Simulation summary

When Na2Mn(SO4)2 [C2/c] is calculated with r²SCAN with spin–orbit coupling, the magnetocrystalline anisotropy energy per unit volume is 0.028 MJ/m³ and the magnetic anisotropy energy (MAE) is 0.027 meV per magnetic atom. When TiCdMg2 [P4/mmm] is calculated with PBEsol, the formation energy is 0.04 eV atom⁻¹. When SrBiAsO6 [P312] is calculated with HSE06 (remark: without LO-TO splitting), the highest optical phonon frequency at Γ is 683 cm-1. Experiment gives unstrained Cu2ZnSiS4 (wurtz-stannite, Pmn21) a smallest direct gap of 3.39 eV (single crystal, E perpendicular to c, extrapolated to 0 K, piezoreflectance). When wurtz-kesterite CZSiS (-1.5% [100] uniaxial strain, lateral dimensions fixed) is calculated with HSE06, the calculated min. direct gap is 3.220 eV. When Ca2PdCuP2 [P-6m2] is calculated with LDA (remark: doubtful: it includes the strain energy of another functional's geometry), the formation energy is -1.00 eV atom⁻¹. We ran r²SCAN with spin–orbit coupling on Rb2SiAs2 [Ibam] and found that its σ_a/τ (undoped, 900 K) is 0.00098 ×10¹⁸ per Ω m s, its intrinsic σ/τ along b at 900 K is 0.00058 ×10¹⁸ per Ω m s and its intrinsic σ/τ along c at 900 K is 0.0051 ×10¹⁸ per Ω m s. We ran r2SCAN on Sr2CaMoO6 [P21/c] and found that its B_0 is 126 GPa. When KPrSiSe4 [P2_1] is calculated with r²SCAN and r²SCAN+rVV10, the electronic dielectric constant is 5.09, the vibrational part of the static dielectric constant is 4.75, the refractive index (RI) is 2.26, the birefringence δ is 0.303, the reflectance R (hν < E_g) is 0.149 and the electronic polarisability is 27.5 Å³ per formula unit. We ran r2SCAN on MgAlF6 [Fm-3m] and found that its bare Drude plasma energy is 1.60 eV, its energy of the lowest plasmon mode is 1.51 eV, its spectral width of the transmission window above the plasmon is 15.32 eV and its interband ε_2 averaged over 800–2500 nm is 0.94. When NiAuGa4 [P4/mmm] is calculated with r2SCAN, the calculated energy gap including spin-orbit interaction is 0.00 eV. When calcium carbodiimide (CaCN2) [Pnma] is calculated with HSE06, the calculated E_g is 5.39 eV. We ran PBEsol on ScCoAgZn [Imm2] and found that its electronic density of states near the Fermi level (within about 0.4 eV) is 0.675 states/eV per atom, its spin polarisation near the Fermi level is -6.65 %, its highest zone-center phonon frequency of the computed cell is 248.8 cm-1 and its max. atomic spin moment m_s is 0.588 μ_B. We ran r2SCAN on Y6IrS5 [C2/m] and found that its reflectivity at 450 nm is 27 %, its reflectivity at 550 nm is 31 %, its reflectivity at 633 nm is 43 % and its reflectivity at 650 nm is 42 %. When Na2PbHgCl6 [R3] is calculated with r²SCAN+rVV10, the formation energy is -1.51 eV atom⁻¹. We ran r2SCAN on Ti2O(PO4)2 [P-1] and found that its 45 component of the elastic stiffness tensor in Voigt notation is -5.1 GPa, its 46 component of the elastic stiffness tensor in Voigt notation is -6.3 GPa and its 56 component of the elastic stiffness tensor in Voigt notation is -3.3 GPa. We ran r²SCAN+rVV10 on a self-trapped hole in Sr3In2P4 [Pnnm] (remark: no self-trapped carrier was found) and found that its polaron stabilization energy is 0.00 eV.